Computed values

Pd4Cu2Ag (space group R-3m) was studied in r2SCAN, where its 4d orbital population per Pd atom (occupied states) equals 9.4, its band center ε_4d − EF of occupied Pd states equals -2.46 eV, its 3d orbital population per Cu atom (occupied states) equals 9.8, its band center ε_3d − EF of occupied Cu states equals -2.03 eV, its 4d orbital population per Ag atom (occupied states) equals 9.9 and its band center ε_4d − EF of occupied Ag states equals -4.57 eV.

TiOF2 (space group #20) was studied in r2SCAN, where its computed minimum direct energy gap equals 3.83 eV.